Computed values

CdTe, doped with 10^20.6 cm⁻³ Li, grown at 1000 °C with anion share 0.6 by r2SCAN → log₁₀ of the free-hole density n_h in cm⁻³ 19.69, acceptor energy level 0.0498 eV, log₁₀ solid solubility (cm⁻³) 21.39, supersaturation expressed as a chemical potential difference -0.129 eV